compound, space group, case, method, mean transverse normal strain [%]
zircon-type YbAsO4, -, +1.5% [001] uniaxial strain, HSE06, -0.481
ScZnAlO4, R3m, +2.4% uniaxial strain along [0001], r2SCAN, -0.687
AgLi2LaP2, "P-3m1, #164", -3% [0001] uniaxial strain, HSE06, 0.646